DFT results

| formula | symmetry | method | optical absorption per unit volume of a small spherical particle in water between 400 and 700 nm [μm²/μm³] | optical absorption per unit volume of a small spherical particle in water between 700 and 1350 nm [μm²/μm³] |
|---|---|---|---|---|
| Pd6As2Se | C2/m, No. 12 | r2SCAN | 19 | 5.1 |
| BaPdPtIn2 | P4/nmm | r2SCAN | 29 | 5.6 |
| Ga3AgBa2Ge4 | P-4m2, No. 115 | r2SCAN | 13 | 5.6 |
| LiO8 | R-3m, No. 166 | r2SCAN+rVV10 | 8.7 | 18 |
| Pd5ScY4 | P4/mmm, No. 123 | r2SCAN | 33 | 7.5 |
| In3Rh2Ca | Cmcm, No. 63 | r2SCAN | 23 | 7.0 |
| ZrCl | R-3m | r2SCAN+rVV10 | 11 | 4.2 |
| Ga2Rh4NiMg | P4/mmm, No. 123 | r2SCAN | 15 | 4.1 |